Computed values

We ran DFT-PBE on nickel monoboride (P6$_{3}$/mmc, hexagonal) and found that its crystal density is 6.72 g/cm3, its formation energy with respect to competing phases is 138 meV per atom, its E$_{coh}$ is 5.61 eV per atom and its total DOS at the Fermi energy is 0.50 per eV per atom. In experiments on NiB (orthorhombic, Cmcm), the density is 7.17 g/cm³ (theoretical density from lattice).